DFT results

When a configurationally random alloy of CuAl(Te1−xSex)2 (x = 0.625) in I-42d, #122 is calculated with r²SCAN+rVV10, the mean nearest neighbour distances (Cu–Te) is 2.55 Å, the mean nearest neighbour distances (Cu–Se) is 2.43 Å, the mean nearest neighbour distances (Al–Te) is 2.60 Å and the mean nearest neighbour distances (Al–Se) is 2.42 Å. We ran r²SCAN on hexagonal NbPtGa in P6_3/mmc, #194 and found that its states at the Fermi level per eV per atom of its element (Nb 4d) is 0.99, its states at the Fermi level per eV per atom of its element (Pt 5d) is 0.31, its states at the Fermi level per eV per atom of its element (Ga 4s) is 0.025 and its states at the Fermi level per eV per atom of its element (Ga 4p) is 0.21. When rhombohedral Hg3Cd5S8 in R3m, #160 is calculated with vdW-DF-cx, the theoretical band gap is 0.44 eV. We ran r²SCAN+rVV10 with HSE06 band edges on R3m KNO3(11-20) on P-3m1 CaMg2Sb2(0001) and found that its valence offset (film less substrate) is -4.88 eV and its conduction offset (film less substrate) is -1.00 eV. We ran optB88-vdW on tetragonal MgLaAl2 in P4/mmm, #123 and found that its volume is 24.1 Å³ per atom. We ran r²SCAN on monoclinic Ti8FeCo2 in C2/m, #12 and found that its mean interband ε2 from 800 to 2500 nm is 38. When shirokshinite (KNaMg2Si4O10F2) (-3% uniaxial strain along [100]) is calculated with PBEsol, the static dielectric constant is 7.0. We ran rVV10 on triclinic C18H4Br4N4S4 in P-1, #2 (at 2 GPa) and found that its volume is 13.0 Å³ per atom. We ran PET-OMAD-S (machine-learned potential) on cubic Li4Mg4BiAs3 in P-43m, #215 and found that its volume is 20.9 Å³ per atom. We ran r²SCAN on Sr3MnN4 in P1 and found that its states at the Fermi level is 0.25 per eV per atom. When orthorhombic Sc4BiS2 in Cmcm, #63 is calculated with r²SCAN+rVV10, with faces that a learned potential relaxed and DFT didn't, the formation energy of a 5 nm particle, from slabs that a learned potential relaxed and DFT didn't is -1.342 eV per atom. When U2PdC2 in I4/mmm is calculated with r²SCAN (remark: doubtful), the volume is 15.9 Å³ per atom.